First-principles data

[GFN1-xTB (tight binding)] VW3S2Se6 (#6): volume of the conventional unit cell (Z = 1) = 209.7 Å³
[r2SCAN] ThPuTe2 (Fm-3m): volume of the conventional unit cell (Z = 4) = 453.4 Å³
[rev-vdW-DF2] CrSb2Se6 (#146): volume of the conventional unit cell (hexagonal axes, Z = 3) = 698.9 Å³
[PET-MAD-S 1.6+D3(BJ) (machine-learned potential)] Mg2Cd2HgS5 (#160): volume of the conventional unit cell (hexagonal axes) = 721.8 Å³, number of atoms in the cell = 30, volume per atom = 24.06 Å³
[LDA+U] Gd2O3 (P63/mmc): volume of the conventional unit cell (10 atoms) = 154.3 Å³, volume per atom = 15.43 Å³
[r2SCAN] Fe5Ga2Si (I4/mmm): volume of the conventional unit cell = 195.8 Å³, number of atoms in the cell = 16, volume per atom = 12.24 Å³
[PBEsol] BaSrTiSnO6 (#216): volume of the conventional unit cell = 517.8 Å³, number of atoms in the cell = 40
[r2SCAN+rVV10] Mn5Br4Cl8 (#1): volume of the conventional unit cell = 413.3 Å³, number of formula units Z = 1, volume per atom = 24.31 Å³
[PET-OMat-S (machine-learned potential)] InGaSb2P4 (Amm2): volume of the conventional unit cell (16 atoms) = 355.4 Å³
[PBEsol] Nb6Cu7 (#166): volume of the conventional unit cell (hexagonal axes) = 550.0 Å³, number of formula units Z = 3
[r2SCAN] zincblende zinc monosulfide (#216): volume of the conventional unit cell (Z = 4) = 156.5 Å³
[PBEsol] rutile tungsten(IV) oxide (#136): volume of the conventional unit cell (6 atoms) = 65.93 Å³
[r2SCANh] TlCu18In8Ga9O36 (P-3m1): volume of the conventional unit cell = 882.0 Å³, number of atoms in the cell = 72
[PBEsol] MnFe3Pd3Ni (#25): volume of the conventional unit cell = 102.7 Å³, number of formula units Z = 1
[PET-MAD-S 1.6 (machine-learned potential)] SiGe7 (#25): volume of the conventional unit cell = 180.3 Å³, number of formula units Z = 1
[HSE06+D3] Ge2TeI2 (#166): volume of the conventional unit cell (hexagonal axes) = 456.0 Å³, number of formula units Z = 3
[PBE] TbReSi2 (#63): volume of the conventional unit cell (Z = 4) = 290.1 Å³
[PET-OMAD-S (machine-learned potential)] Y2MgSe4 (Fd-3m): volume of the conventional unit cell = 1535 Å³, number of formula units Z = 8
[PBE] rocksalt barium monosulfide (#225): volume of the conventional unit cell (8 atoms) = 269.1 Å³
[r2SCAN] VCu7 (#225): volume of the conventional unit cell (Z = 4) = 384.5 Å³
[GAM] In6BiSb2Te2Se (C2/m): volume of the conventional unit cell = 787.2 Å³, number of formula units Z = 2
[PBE] BaMnPb2 (#139) (remark: not the ground state): volume of the conventional unit cell (16 atoms) = 534.2 Å³
[r2SCAN+rVV10] zincblende aluminium arsenide (#216): volume of the conventional unit cell (Z = 4) = 181.5 Å³
[PBEsol] ZnPbP2 (#39): volume of the conventional unit cell = 753.5 Å³, number of atoms in the cell = 32